Simulation summary

Calculations on Sn2Mo3S3Se7 (P3m1) with rev-vdW-DF2 yield a unit-cell volume of 325.6 Å³, a number of atoms in the cell of 15 and a volume per atom of 21.71 Å³.
Calculations on MgBaBO3F (P-6) with LDA+U yield a volume of the conventional unit cell of 90.92 Å³, a number of formula units Z of 1 and a volume per atom of 12.99 Å³.
With MACE-MPA-0 (machine-learned potential), we obtain for Zn4PbS3Se2 (R3m) a cell volume (hexagonal axes, 30 atoms) of 727.7 Å³ and a volume per atom of 24.26 Å³.
Calculations on Y2TeI4 (P2_1/m) with r²SCAN+D4 yield a volume of the conventional unit cell (Z = 2) of 542.1 Å³.
Calculations on V2HfO6 (C2/m) with HSE06 yield a unit cell volume (Z = 2) of 245.5 Å³.
Calculations on Lu2Ca2O5 (P4/mmm) with HISS+SOC yield a unit cell volume of 136.4 Å³ and a number of atoms in the cell of 9.
Calculations on C5H3Cl2HgI2As (C2/c) with r²SCAN+D3(BJ) yield a cell volume of 2424 Å³ and a number of formula units Z of 8.
With PBEsol, we obtain for Sc4HfNbCo6 (I4/mmm) a unit-cell volume (Z = 2) of 352.7 Å³.
With r2SCAN, we obtain for FeTlSe2 (I-42d) a unit cell volume (16 atoms) of 452.5 Å³.
With PBE+U, we obtain for InFe6O8 (Fm-3m) a unit cell volume (Z = 4) of 876.6 Å³.
With r²SCAN+rVV10, we obtain for Hf6Sc16CsTe36 (P2/m) a unit cell volume of 1964 Å³ and a number of formula units Z of 1.
With rev-vdW-DF2, we obtain for WMoO6 (Pm) a unit cell volume of 101.8 Å³ and a number of atoms in the cell of 8.
Calculations on ScAuSTe (Pmm2) with PET-OMAD-S (machine-learned potential) yield a conventional cell volume of 88.05 Å³ and a number of formula units Z of 1.
Calculations on Mo2Ca3O7 (Cmc2_1) with HSE06 yield a unit cell volume of 602.9 Å³, a number of atoms in the cell of 48 and a volume per atom of 12.56 Å³.
With PBEsol, we obtain for hexagonal sodium antimonide a unit cell volume (8 atoms) of 230.3 Å³.
Calculations on K2CdH4 (I4/mmm) with LAK yield a unit cell volume (14 atoms) of 234.9 Å³.